Compound, Space group, Case, Functional, Remark, Result, observed
Ruddlesden-Popper Ba2O4Sn, "I4/mmm, #139", Ba(Sn), r2SCAN with HSE06 band edges, -, zero phonon line (electron capture at charge -1) 2.04 eV; relaxation energy (electron capture at charge -1) 0.55 eV; mean phonon energy (electron capture at charge -1) 58 meV; classical barrier to nonradiative capture (electron capture at charge -1) 1.00 eV; emission peak if radiative (electron capture at charge -1) 1.49 eV; emission width at 300 K (electron capture at charge -1) 0.47 eV, -
As2Nb, "C2/m, #12", "biaxial ε_∥ = +1%, (001) plane", r2SCAN meta-GGA, -, lowest optical phonon at the zone centre (negative if imaginary) 133.1 cm⁻¹, -
CrRu, "Cmmm, #65", -, r2SCAN meta-GGA, -, elastic constant (C44) 150 GPa; elastic constant (C55) 116 GPa; elastic constant (C66) 101 GPa, -
LaY4Bi5, Immm, -, r2SCAN+rVV10, -, unscreened plasma energy of free electrons 1.94 eV; lowest plasmon 12.83 eV; sunlight absorbed by an opaque piece 59 %; daylight through a 10 nm film 32 %; width of hyperbolic range 0.00 eV; mean interband ε2 from 800 to 2500 nm 9.3, -
YCu3S3, P-31m, -, HSE06 hybrid DFT, -, calculated least direct gap 2.51 eV; calculated band gap with spin-orbit coupling 2.24 eV, "YCu3S3 (trigonal, P-3): band gap = 1.78 eV (conductivity)"
Cs5P3Sn, "C2/m, #12", -, r2SCAN meta-GGA, -, lattice thermal conductivity along a at 300 K by the Boltzmann equation in r2SCAN 0.34 W/(m K); lattice thermal conductivity along b at 300 K by the Boltzmann equation in r2SCAN 0.34 W/(m K); lattice thermal conductivity along c at 300 K by the Boltzmann equation in r2SCAN 0.31 W/(m K); free path beyond which half of the heat is carried at 300 K by the Boltzmann equation in r2SCAN 10.6 nm; mean lattice thermal conductivity with one isotope of each element at 300 K by the Boltzmann equation in r2SCAN 0.34 W/(m K); share of the heat-carrying phonons' scattering that is by four-phonon collisions at 300 K by the Boltzmann equation in r2SCAN 14.0 %, -
NiSc4Zn3, "P4/mmm, #123", -, r2SCAN meta-GGA, "metallic, and in good metals electrons carry most of the heat", bulk over shear modulus 1.91; longitudinal sound speed 5.46 km/s; transverse sound speed 3.03 km/s; mean sound speed 3.38 km/s; Debye temperature 386 K; minimum lattice thermal conductivity 0.94 W/(m K), -
As3PrSi, "Pna2_1, #33", -, r2SCAN meta-GGA, -, states at the Fermi level per eV per atom of its element (Pr 5d) 0.046; states at the Fermi level per eV per atom of its element (Si 3p) 0.005; states at the Fermi level per eV per atom of its element (As 4s) 0.005; states at the Fermi level per eV per atom of its element (As 4p) 0.095, -
Al2CuGaLa, "Imm2, #44", -, r2SCAN meta-GGA, -, quadrupole coupling size (Cu) 1.51 MHz; highest NQR line (Cu) 0.772 MHz; field gradient Vzz (Ga) 5.01 ×10²¹ V/m²; field gradient's asymmetry (Ga) 0.98; quadrupole coupling size (Ga) 20.7 MHz; highest NQR line (Ga) 11.9 MHz, -
InTaO4 (010) with a Pb (001) overlayer, -, -, r2SCAN+rVV10 with HSE06 band edges, -, electron barrier 2.01 eV, -
NbV3Pt6Zn2, I4mm, -, DFT (PBEsol), -, bulk modulus 237 GPa, -
Br3CaIn, "Cmcm, #63", electrons, r2SCAN+SOC, -, "highest power factor over relaxation time (with a coefficient of at least 100 microvolt per K, 300 K) 13 ×10¹⁰ W/(m K² s)", -